Simulation summary

Compound; Symmetry; System; Method; Result
Y3SbS2; P-3m1, No. 164; -; DFT-r2SCAN; "wavelength (dip in reflectance) 450 nm; reflectance (dip in reflectance) 22 %"
Mg2Cd3TeS4; I-4m2, No. 119; 300 K; r2SCAN+rVV10; "median speed (heat carriers along the worst direction) 1.7 km/s; median lifetime (heat carriers along the worst direction) 150 ps"